hexagonal Ir2B3 (iridium boride) (space group No. 194) by PBEsol+SOC → superconducting gap parameter Δ 0.46 meV, relative width of the superconducting gap distribution 38 %, London magnetic penetration depth 63 nm, coherence length ξ 150 nm, Sommerfeld constant γ including the electron-phonon factor (1 + λ) 4.3 mJ/(K² mol of formula units), density of states at the Fermi level for both spins 0.22 per eV per atom
orthorhombic ScAl3N4 (scandium aluminum nitride) (space group No. 38), -0.8% strain applied along the [010] axis by r²SCAN → longest Sc–neighbour distance in the first coordination sphere 2.058 Å, average strain perpendicular to the loading direction 0.241 %
tetragonal Ti4Fe2PdPtSb4 (space group No. 82) by r²SCAN (remark: doubtful) → CBM effective mass 1.99 m₀
rhombohedral CdZn4Se5 (cadmium zinc selenide) (space group No. 160) by r²SCAN+SOC → intrinsic electrical conductivity divided by the relaxation time at 900 K 0.0015 ×10¹⁸ per Ω m s